Calculated properties

Formula, Symmetry, Case, Method, Remark, Result
Cs3AsS4, Pnma, "S vacancy, site 4c at 0.21 0.25 0.75", r2SCAN+rVV10 with HSE06 band edges, "further charges may be stable; From another starting structure this defect rearranged the whole cell, so a lower form exists, its energies are upper limits, and its levels may be wrong", no. of unpaired e⁻ (charge +2) 0.00; no. of unpaired e⁻ (charge +1) 1; no. of unpaired e⁻ (charge 0) 0.00
Be2TeSe, I-42d, Al on Be's site, r2SCAN with HSE06 band edges, -, no. of unpaired e⁻ (charge +1) 0.00; no. of unpaired e⁻ (charge 0) 1; no. of unpaired e⁻ (charge -1) 0.00
C12H16CaK2N12O16, #12, La_Ca, r2SCAN+rVV10 with HSE06 band edges, further charges may be stable, no. of unpaired e⁻ (charge +1) 0.00; no. of unpaired e⁻ (charge 0) 1
GaAl7N8, Cm, interstitial N, r2SCAN with HSE06 band edges, -, no. of unpaired e⁻ (charge +2) 1; no. of unpaired e⁻ (charge +1) 2; no. of unpaired e⁻ (charge 0) 1; no. of unpaired e⁻ (charge -1) 0.00; no. of unpaired e⁻ (charge -3) 0.00